Calculated properties

compound & space group & method & remark & formation enthalpy [eV per atom] \\
\hline
monoclinic NaCa$_{2}$Al$_{2}$(PO$_{4}$)$_{2}$(OH)F$_{4}$·2H$_{2}$O & P2$_{1}$/m & DFT-r2SCAN & - & -2.67 \\
orthorhombic W-Co-Rh compound WCo$_{2}$Rh & Cmcm & DFT-r2SCAN & - & -0.04 \\
rhombohedral Tl$_{2}$HgHfCl$_{6}$ (thallium mercury hafnium chloride) & R3 & r2SCAN+rVV10 & - & -1.55 \\
rhombohedral Mg$_{3}$Cd$_{4}$S$_{6}$Se & R3m & DFT-PBEsol & - & -0.94 \\
chalcopyrite MgSiAs2 & I-42d & SCAN+rVV10 & - & -0.38 \\
orthorhombic NaNiNpS$_{3}$ (sodium nickel neptunium sulfide) & Cmcm & DFT-r2SCAN & - & -1.41 \\
rhombohedral TiSe$_{2}$ (titanium selenide) & R-3m & SevenNet-l3i5 (machine-learned potential) & doubtful: it includes the strain energy of another functional's geometry & -1.12 \\
monoclinic Mo-Rh-Pt compound Mo$_{2}$Rh$_{2}$Pt$_{5}$ & C2/m & vdW-DF2 & doubtful: it includes the strain energy of another functional's geometry & -0.09 \\
tetragonal YLaSbC$_{2}$ & I4mm & vdW-DF2 & - & 0.11 \\
monoclinic Li$_{4}$ScOsO$_{6}$ (lithium scandium osmium oxide) & C2 & DFT-r2SCAN & - & -2.28 \\
monoclinic Cs$_{2}$CrPu$_{3}$O$_{12}$ (cesium chromium plutonium oxide) & C2/m & r2SCAN+U & - & -2.44 \\
Pb2U3Se8 & C2/m & r2SCAN+rVV10 & - & -1.17 \\
monoclinic K$_{3}$Cu$_{2}$PuCl$_{9}$ (potassium copper plutonium chloride) & C2/m & r2SCAN+U+rVV10 & - & -1.77 \\
hexagonal Mg-Ru-Ir compound MgRu$_{2}$Ir$_{3}$ & P-6m2 & DFT-r2SCAN & - & -0.09 \\
Hf4TiMo & Amm2 & DFT-HSE06 & doubtful: it includes the strain energy of another functional's geometry & 0.06 \\
monoclinic HfB$_{2}$O$_{5}$ & P2$_{1}$ & DFT-r2SCAN & - & -2.99 \\